We ran r²SCAN+rVV10 on monoclinic FrRaNbS4 (space group P21/m, #11) and found that its volume of the conventional unit cell is 461.3 Å³ and its number of formula units Z is 2.
When cubic CaTbAl4 (space group F-43m, #216) is calculated with r²SCAN, the volume of the conventional unit cell is 492.7 Å³, the number of formula units Z is 4 and the volume per atom is 20.53 Å³.
We ran r²SCAN on CaMgPd (space group Pnma) and found that its volume of the conventional unit cell (12 atoms) is 268.3 Å³ and its volume per atom is 22.36 Å³.
We ran BEEF-vdW on rhombohedral BaRhAg2 (space group R-3m, #166) and found that its volume of the conventional unit cell (hexagonal axes) is 318.3 Å³ and its number of formula units Z is 3.
We ran r²SCAN on orthorhombic Ba2NiSi3 (space group Pmm2, #25) and found that its volume of the conventional unit cell (6 atoms) is 147.9 Å³ and its volume per atom is 24.65 Å³.
When tetragonal K3O(NO2) (space group I4cm, #108) is calculated with GGA-PBE, the volume of the conventional unit cell is 564.5 Å³ and the number of formula units Z is 4.
We ran MS0 on CaMgAgGa (space group F-43m) and found that its volume of the conventional unit cell is 342.3 Å³, its number of atoms in the cell is 16 and its volume per atom is 21.39 Å³.
We ran HSE on hexagonal CoPt5Cu6 (space group P-62m, #189) (remark: doubtful) and found that its volume of the conventional unit cell (12 atoms) is 163.0 Å³.